Calculated properties

We ran r2SCAN on Mg6 Si3 Sr2 [P-62m] and found that its average interband dielectric loss factor ε″ over the 800–2500 nm band is 16.
We ran r2SCAN on Na2AuSn3 [P63/mmc] and found that its average interband dielectric loss factor ε″ over the 800–2500 nm band is 14.
When Ge1 Sb1 Y1 [Cmcm] is calculated with r2SCAN, the average interband dielectric loss factor ε″ over the 800–2500 nm band is 31.
When C1 Cr1 Ga1 Ta1 [P6_3mc] is calculated with r2SCAN, the average interband dielectric loss factor ε″ over the 800–2500 nm band is 37.
We ran r2SCAN on Sm3Ru2Ge4 [C2/m] and found that its average interband dielectric loss factor ε″ over the 800–2500 nm band is 32.
We ran r2SCAN on Ba2Ga7Al [P-4m2] and found that its average interband dielectric loss factor ε″ over the 800–2500 nm band is 28.
When Ba3 Bi3 Ge2 [C2/m] is calculated with r2SCAN+rVV10, the average interband dielectric loss factor ε″ over the 800–2500 nm band is 22.
When Y2ScRu3 [Cmmm] is calculated with r2SCAN, the average interband dielectric loss factor ε″ over the 800–2500 nm band is 11.
We ran r2SCAN on As3 Ca3 Ir2 [Cmcm] and found that its average interband dielectric loss factor ε″ over the 800–2500 nm band is 22.
We ran r2SCAN+rVV10 on La4 S1 Sb1 Se2 [Imma] and found that its average interband dielectric loss factor ε″ over the 800–2500 nm band is 9.2.
When Cr2 Fe3 Ge2 [R3m] is calculated with r2SCAN, the average interband dielectric loss factor ε″ over the 800–2500 nm band is 41.
We ran r2SCAN on Rh2 Sb1 Y1 [P2_1/m] and found that its average interband dielectric loss factor ε″ over the 800–2500 nm band is 23.
When Pd6GaSn [P4/mmm] is calculated with r2SCAN, the average interband dielectric loss factor ε″ over the 800–2500 nm band is 30.
We ran r2SCAN on Sc4 Y1 Zn5 [P4/mmm] and found that its average interband dielectric loss factor ε″ over the 800–2500 nm band is 12.
We ran r2SCAN on YIrAs [I41md] and found that its average interband dielectric loss factor ε″ over the 800–2500 nm band is 25.
We ran r2SCAN on Al2 Cu3 Ni1 Zr2 [P3m1] and found that its average interband dielectric loss factor ε″ over the 800–2500 nm band is 27.